Calculated properties

Q: What does SevenNet-l3i5 (machine-learned potential) give for AlCuF6 (aluminum copper fluoride) in R-3?
A: The unit cell volume (hexagonal axes, Z = 3) is 275.8 Å³ and the volume per atom is 11.49 Å³.